Computed values

compound; space group; case; method; remark; result; experiment
SrCaMgTe3; C2/c; -; PET-OMat-S (machine-learned potential); -; lowest optical phonon at the zone centre (negative if imaginary) -72.90 cm⁻¹; -
tetragonal GaAuCoTi; I4̄m2; at a pressure of 4 GPa; PBEsol; -; lowest optical phonon at the zone centre (negative if imaginary) 125.9 cm⁻¹; -
monoclinic Zn₃V₂Nb; C2/m; constrained to the NbV₂Al₃ lattice; PBEsol; -; lowest optical phonon at the zone centre (negative if imaginary) 130.1 cm⁻¹; -
LuAlO3; Pmc21; -; r2SCAN; -; "lowest optical phonon at the zone centre (negative if imaginary) 85.01 cm⁻¹; mean lattice thermal conductivity at 300 K 8.283 W/(m K); mean lattice thermal conductivity at 300 K with a single isotope of each element 8.287 W/(m K)"; LuAlO3 (perovskite, Pnma): thermal conductivity 11 W/(m K) (298 K, undoped, average of literature values)
rhombohedral Zn₂Hg₂CdSe₅; R3m; (0001)-plane biaxial strain: +1.2%; PBEsol; -; lowest optical phonon at the zone centre (negative if imaginary) 19.06 cm⁻¹; -
orthorhombic AlGa₃PAs₃; Amm2; (001)-plane biaxial strain: -0.75%; PET-OMAD-S+D3(BJ) (machine-learned potential); -; lowest optical phonon at the zone centre (negative if imaginary) 49.93 cm⁻¹; -
cubic BiIrTi₆; Pm3̄; -; r2SCAN; -; lowest optical phonon at the zone centre (negative if imaginary) 96.60 cm⁻¹; -
tetragonal VSiSb; P4/nmm; -; PBEsol; -; lowest optical phonon at the zone centre (negative if imaginary) 128.1 cm⁻¹; -
tetragonal Ti₂BiLiO₆; P4mm; -; vdW-DF3-opt1; -; lowest optical phonon at the zone centre (negative if imaginary) 58.88 cm⁻¹; -
NiCu3; Pm-3m; on the lattice of NiPt3; r2SCAN; doubtful; lowest optical phonon at the zone centre (negative if imaginary) 97.18 cm⁻¹; -
tetragonal AuPdTi; I4mm; (110)-plane biaxial strain: -1.5%; HSE06; -; lowest optical phonon at the zone centre (negative if imaginary) 132.2 cm⁻¹; -
tetragonal Rh₂V; I4/mmm; -; HSE06; -; lowest optical phonon at the zone centre (negative if imaginary) 109.2 cm⁻¹; -